BaAgScF6 (No. 163) by DFT-r2SCAN → Ag-site V_zz 3.98 ×10²¹ V/m², EFG asymmetry parameter η at the Ag site 0.00, Ba-site V_zz -0.025 ×10²¹ V/m², EFG asymmetry parameter η at the Ba site 0.00, absolute value of eQV_zz/h at the barium nucleus 0.144 MHz, max. NQR freq. (Ba) 0.072 MHz
RaPb2Br6 (No. 162) by r2SCAN+rVV10 → Ra-site V_zz 4.39 ×10²¹ V/m², EFG asymmetry parameter η at the Ra site 0.00, Pb-site V_zz 0.83 ×10²¹ V/m², EFG asymmetry parameter η at the Pb site 0.00, Br-site V_zz -12.2 ×10²¹ V/m², EFG asymmetry parameter η at the Br site 0.16
ErZnAsO (No. 129) by DFT-r2SCAN → Zn-site V_zz -0.84 ×10²¹ V/m², EFG asymmetry parameter η at the Zn site 0.00, absolute value of eQV_zz/h at the zinc nucleus 2.48 MHz, max. NQR freq. (Zn) 0.743 MHz
ScMgCo (No. 107) by DFT-r2SCAN → Sc-site V_zz 1.50 ×10²¹ V/m², EFG asymmetry parameter η at the Sc site 0.00, absolute value of eQV_zz/h at the scandium nucleus 8.00 MHz, max. NQR freq. (Sc) 1.71 MHz, Mg-site V_zz -0.26 ×10²¹ V/m², EFG asymmetry parameter η at the Mg site 0.00
YTaB4 (P6/mmm) by DFT-r2SCAN → B-site V_zz 0.10 ×10²¹ V/m², EFG asymmetry parameter η at the B site 0.00, absolute value of eQV_zz/h at the boron nucleus 0.098 MHz, max. NQR freq. (B) 0.049 MHz
Sr3Au2Zn (No. 62) by DFT-r2SCAN → Zn-site V_zz 4.61 ×10²¹ V/m², EFG asymmetry parameter η at the Zn site 0.11, absolute value of eQV_zz/h at the zinc nucleus 13.6 MHz, max. NQR freq. (Zn) 4.07 MHz
SrIn7Sn4 (P-1) by DFT-r2SCAN → Sr-site V_zz 2.57 ×10²¹ V/m², EFG asymmetry parameter η at the Sr site 0.97, absolute value of eQV_zz/h at the strontium nucleus 18.9 MHz, max. NQR freq. (Sr) 2.90 MHz
NaAgZn2Br6 (C2/c) by r2SCAN+rVV10 → Na-site V_zz -0.55 ×10²¹ V/m², EFG asymmetry parameter η at the Na site 0.27, absolute value of eQV_zz/h at the sodium nucleus 1.39 MHz, max. NQR freq. (Na) 0.701 MHz, Ag-site V_zz -1.12 ×10²¹ V/m², EFG asymmetry parameter η at the Ag site 0.74